First-principles data

tetragonal SnGeSi₁₄ in P-42m by PET-OMat-S (machine-learned potential) → volume of the conventional unit cell 342.2 Å³, number of formula units Z 1
tetragonal triuranium silicide in I4/mcm by PET-OMat-S (machine-learned potential) → unit cell volume (Z = 4) 305.5 Å³
cubic RbKTc₂Cl₆ in Fm-3m by r2SCAN → unit-cell volume (40 atoms) 1176 Å³, volume per atom 29.41 Å³
hexagonal V₂Nb₃N₅ in P-6m2 by r2SCAN → unit cell volume (10 atoms) 99.75 Å³
NaTlCa2S4 in Cmmm by r2SCAN+rVV10 → unit-cell volume 359.0 Å³, number of atoms in the cell 16, volume per atom 22.44 Å³
Ti3Ir2NiGa3 in P-62m by PBEsol → cell volume 128.8 Å³, number of formula units Z 1
orthorhombic RbTl₂CdCl₅ in Immm by r2SCAN+rVV10 → unit cell volume 556.7 Å³, number of atoms in the cell 18
CoScF6 in P-1 by r2SCAN+U → unit cell volume (8 atoms) 106.8 Å³
rock-salt MgS in Fm-3m by r2SCAN → unit cell volume (Z = 4) 140.0 Å³
monoclinic BiRhSe in P2₁/c by r2SCAN → cell volume 264.5 Å³, number of formula units Z 4, volume per atom 22.04 Å³
orthorhombic Mg₇V₈O₁₅ in Immm by r2SCAN → volume of the conventional unit cell (60 atoms) 577.8 Å³
LaHfNO2 in I212121 by r2SCAN → conventional cell volume 276.0 Å³, number of formula units Z 4, volume per atom 13.80 Å³